First-principles data

compound & symmetry & theory & result \\
\hline
SrGe4O9 & P321 & r²SCAN & α$_{V}$/3 at 300 K 6.1 ppm/°C; linear thermal expansivity α averaged over the range 300–1000 K 7.4 ppm/°C; mean linear CTE at 300 K (full QHA) 6.2 ppm/°C; average Gruneisen parameter at 300 K 0.76; thermal pressure coefficient at 300 K 1.8 MPa/K; ZPE-induced relative change in equilibrium volume 0.64 % of volume \\
B$_{3}$Fe$_{5}$ & I4/mcm & r²SCAN & α$_{V}$/3 at 300 K 7.6 ppm/°C; linear thermal expansivity α averaged over the range 300–1000 K 8.8 ppm/°C; mean linear CTE at 300 K (full QHA) 7.8 ppm/°C; electronic part of the thermal expansion -0.1 ppm/°C; average Gruneisen parameter at 300 K 1.35; thermal pressure coefficient at 300 K 4.9 MPa/K \\